Simulation summary

1. Fe3Al (space group Fm-3m): DFT (r2SCAN) total spin moment 7.48 μB per formula unit
2. BaReF6 (space group No. 148): DFT (PBEsol) (remark: other calculations of this phase find no net moment) net moment per formula unit 3.00 μB
3. VOSe (space group No. 12): r2SCAN+rVV10 net magnetic moment 0.00 μB per formula unit
4. CaFe2(PO4)2 (space group No. 15): r2SCAN+U total magnetic moment per formula unit 4.00 μB